Simulation summary

RbGaGeBr2Cl4 [C2] was studied in r2SCAN meta-GGA, where its conventional cell volume equals 572.6 Å³ and its number of atoms in the cell equals 18.
Within SCAN, potassium thioantimonate [Cmc21] is found to have a conventional cell volume (32 atoms) of 928.6 Å³.
Within GGA-PBEsol, Ba2CdHgSe4 [Pmn21] is found to have a conventional cell volume of 475.3 Å³ and a number of formula units Z of 2.
TiCoPt3Si10 [R3m] was studied in PET-OMat-S (machine-learned potential), where its conventional cell volume (hexagonal axes, 45 atoms) equals 706.8 Å³.
NiPdSi2 [Pmn21] was studied in PET-OMat-S (machine-learned potential), where its conventional cell volume (8 atoms) equals 109.1 Å³.
WPtNi [I4mm] was studied in WC, where its conventional cell volume equals 82.28 Å³ and its number of atoms in the cell equals 6.
Within r2SCAN meta-GGA, Sc4Ga2Ge3O15 [Cc] is found to have a conventional cell volume of 1165 Å³, a number of formula units Z of 4 and a volume per atom of 12.13 Å³.
GaAlN2 [Cm] was studied in MACE-MPA-0 (machine-learned potential), where its conventional cell volume (16 atoms) equals 179.0 Å³.
ThCr2Si2-type LaPd2As2 was studied in rVV10, where its conventional cell volume equals 205.4 Å³ and its number of atoms in the cell equals 10.
SrSnTe2 [R-3m] was studied in r2SCAN meta-GGA, where its conventional cell volume (hexagonal axes, Z = 3) equals 426.2 Å³.
Within PET-OMat-S (machine-learned potential), Co6PtNi [C2/m] is found to have a conventional cell volume of 184.5 Å³ and a number of atoms in the cell of 16.
Within r2SCAN meta-GGA, NaPdH2 [P4/mmm] is found to have a conventional cell volume (4 atoms) of 43.16 Å³.